CoO₆RbTe in P312, No. 149 | r2SCAN+U | magnetization 0.17 T
CrNb₃Se₆ in P1, No. 1 | r2SCAN | elastic stiffness C11 122 GPa | elastic stiffness C12 40.4 GPa | elastic stiffness C13 34.2 GPa | elastic stiffness C22 128 GPa | elastic stiffness C23 37.6 GPa | elastic stiffness C33 99.5 GPa
CaSn2Te3 in P-3m1, +2% biaxial strain in the (0001) plane, other dimensions held | HSE06 | m_e* 0.18 m₀
lithium thiophosphate in Pmn2₁, No. 31 | r2SCAN | ferroelectric switching barrier (upper bound) 227 meV/atom | potential-well depth of the polar phase (upper limit) 227 meV/atom | upper bound on the theoretical polarization switching field 65.6 MV/cm | energy difference ΔE (non-polar reference minus polar structure) 227 meV/atom